Calculations on GaInNi4Ti6 [I4/mmm, no. 139] with HSE06 yield a ΔHf of -0.30 eV/atom.

With PBEsol + SOC, we obtain for W7Ti [Im-3m, no. 229] a critical temperature Tc (Coulomb pseudopotential μ* = 0.10) of 0.00 K and a critical temperature Tc (Coulomb pseudopotential μ* = 0.16) of 0.00 K.

Calculations on C on the P site in In2AgPSe2 [I-4m2, no. 119] with r2SCAN+rVV10 with HSE06 band edges yield a (0/-) CTL above the VBM of 0.06 eV and a (0/-) CTL below the CBM of 0.79 eV.

With PBEsol, we obtain for CuAuRb2Se2 [C2/m, no. 12] (uniaxial strain ε = +2% along [001]) a min. optical phonon freq. at Γ (imag. as negative) of 22.79 cm^-1, a mean electronic dielectric constant ε∞ of 4.981 and a n∞ (orientational average) of 2.232.

Calculations on C6H8Al2O4 [P-1, no. 2] (pressurized to 3 GPa) with rVV10 yield a longest Al bond length in the first coordination shell of 1.938 Å and a relative volume change of -10.83 %.

Calculations on the (100) SnGa3Zn4Sr2 surface [P-4m2, no. 115] (outermost layer SrZn2GaSn, subsurface SrZn2Ga2 and, on the other side, outermost layer SrZn2Ga2, subsurface SrZn2GaSn) with r²SCAN yield an average surface formation energy of 0.85 J/m2 and an isotropic part of the mean tensile surface stress of 1.4 N/m.

With r2SCAN+U, we obtain for CrBiCa2O6 [Cmc2_1, no. 36] a K0 of 73 GPa.

With r²SCAN, we obtain for Pt2PdRuLa6 [R3, no. 146] a theoretical bandgap of 0.00 eV.